DFT results

| formula | symmetry | method | remark | energy relative to the Cmcm phase [meV/atom] |
|---|---|---|---|---|
| hafnium monosilicide (HfSi) | P6_3/mmc | r2SCAN-L | doubtful: it includes the strain energy of another functional's geometry | 565.3 |